Calculated properties

Within DFT (r2SCAN), LuMg2 (space group I4/mmm) is found to have a unit cell volume (Z = 2) of 147.7 Å³ and a volume per atom of 24.62 Å³.
Within hybrid DFT (HSE06), AlMo2(BO3)3 (space group P-3c1) is found to have a volume of the unit cell (Z = 2) of 277.5 Å³.
Within hybrid DFT (HSE06), the Zr-Ti-Cu-In compound ZrTiCu4In2 (space group No. 123) is found to have a unit cell volume of 126.2 Å³ and a number of atoms in the cell of 8.
Within DFT (r2SCAN), Sc3GaO4 (space group P-1) is found to have a cell volume V of 616.8 Å³ and a number of atoms in the cell of 48.
thallium protactinium oxide (TlPa3O8) (space group No. 166) was studied in DFT (PBEsol), where its cell volume (hexagonal axes) equals 532.8 Å³ and its number of atoms in the cell equals 36.
Ag2AlBS4 (space group No. 82) was studied in DFT (r2SCAN), where its unit cell volume equals 298.2 Å³ and its number of atoms in the cell equals 16.
Within hybrid DFT (HSE06), Tl4Ta2S11 (space group P-1) is found to have a unit cell volume (34 atoms) of 956.4 Å³ and a volume per atom of 28.13 Å³.
Co5Te6 (space group R-3) was studied in DFT (r2SCAN) (remark: doubtful: a missing or small moment may come from starting with too little spin, or none), where its unit-cell volume (hexagonal axes, Z = 3) equals 618.5 Å³.
hexagonal Ho2O3 was studied in DFT (r2SCAN) (remark: not the ground state), where its conventional cell volume (Z = 1) equals 67.02 Å³ and its volume per atom equals 13.40 Å³.
strontium gold arsenide (Sr2AuAs) (space group No. 160) was studied in DFT-LDA, where its cell volume (hexagonal axes, 12 atoms) equals 362.1 Å³.
the Cu-Ni-Sn compound Cu2NiSn (space group No. 123) was studied in AM05, where its unit cell volume equals 52.99 Å³, its number of formula units Z equals 1 and its volume per atom equals 13.25 Å³.
Within PBE+U, lead vanadium oxide (Pb2VO4) (space group No. 135) is found to have a unit cell volume of 466.8 Å³ and a number of formula units Z of 4.
Within DFT (PBEsol), HgCd2SSe2 (space group No. 156) is found to have a conventional cell volume (Z = 1) of 163.1 Å³ and a volume per atom of 27.19 Å³.
Within rVV10, C16H4I4N4 (space group No. 2) is found to have a conventional cell volume (28 atoms) of 415.5 Å³ and a volume per atom of 14.84 Å³.
Within MACE-MPA-0 (machine-learned potential), InGaPAs (space group No. 25) is found to have a conventional cell volume of 100.5 Å³ and a number of formula units Z of 1.
Within PET-OMat-S (machine-learned potential), AuBiS (space group P1) is found to have a unit-cell volume (Z = 2) of 170.9 Å³ and a volume per atom of 28.49 Å³.